Simulation summary

Formula & Space group & Method & Near-Fermi-level density of states (DOS, window half-width ≈ 0.2 eV) [states/eV per atom] \\
\hline
Al2NbW3N2 & P3m1, No. 156 & r2SCAN meta-GGA & 0.632 \\